| compound | space group | system | functional | remark | result |
|---|---|---|---|---|---|
| HfZrNb2N4 | P3m1 | - | GGA-PBEsol | - | D(E) averaged from about 0.2 eV below to about 0.2 eV above E$_F$ 0.319 states/eV per atom; isotropic shear modulus μ (Hill approximation) 167.4 GPa; polycrystalline Young's modulus (Hill) 424.0 GPa; C$_{11}$ 542.5 GPa; C$_{12}$ 172.1 GPa; C$_{13}$ 180.3 GPa |
| Zn$_3$AgRh$_2$ | Cmmm, orthorhombic | - | HSE06 | - | D(E) averaged from about 0.2 eV below to about 0.2 eV above E$_F$ 0.120 states/eV per atom |
| Pt$_4$Mg$_2$B | Cmmm, orthorhombic | pressure: 9 GPa | vdW-DF3-opt1 | - | D(E) averaged from about 0.2 eV below to about 0.2 eV above E$_F$ 0.288 states/eV per atom |
| Cu5Ge | R32 | +0.75% uniaxial strain along [11-20] | HSE06 | - | D(E) averaged from about 0.2 eV below to about 0.2 eV above E$_F$ 0.228 states/eV per atom; E(ε) − E(0) 0.218 meV/atom; σ$_{uniaxial}$ (tensile > 0) 0.710 GPa |
| PtHf$_2$Ge | P2$_1$/m, monoclinic | at the lattice parameters of Hf$_2$CoGe | r²SCAN | - | D(E) averaged from about 0.2 eV below to about 0.2 eV above E$_F$ 0.528 states/eV per atom |
| SnPt$_4$ | I4/m, tetragonal | - | LDA | - | D(E) averaged from about 0.2 eV below to about 0.2 eV above E$_F$ 0.724 states/eV per atom |
| ScLuSi | I4/mmm, tetragonal | - | LAK | - | D(E) averaged from about 0.2 eV below to about 0.2 eV above E$_F$ 0.943 states/eV per atom |
| AlCu$_2$Ta | P4/mmm, tetragonal | (110) surface, 8.1 Å thick film | TM | doubtful | D(E) averaged from about 0.2 eV below to about 0.2 eV above E$_F$ 0.562 states/eV per atom |
| ZnCuSrGe$_2$ | P4/nmm, tetragonal | (100) surface, 4.3 Å thick film | HSE03 | doubtful | D(E) averaged from about 0.2 eV below to about 0.2 eV above E$_F$ 0.336 states/eV per atom |
| antiperovskite Cu$_4$N | - | - | GGA-PBEsol | - | D(E) averaged from about 0.2 eV below to about 0.2 eV above E$_F$ 0.345 states/eV per atom; isotropic shear modulus μ (Hill approximation) 56.15 GPa; polycrystalline Young's modulus (Hill) 151.3 GPa; C$_{11}$ 281.1 GPa; C$_{12}$ 107.1 GPa; C$_{44}$ 41.58 GPa |
| Zn$_4$ScSr | Pmmm, orthorhombic | at the lattice parameters of CaScZn$_4$ | HSE06 | - | D(E) averaged from about 0.2 eV below to about 0.2 eV above E$_F$ 0.457 states/eV per atom |
| In$_2$Te | C2/m, monoclinic | (001) surface, 12.6 Å thick film | HSE06 | - | D(E) averaged from about 0.2 eV below to about 0.2 eV above E$_F$ 0.176 states/eV per atom |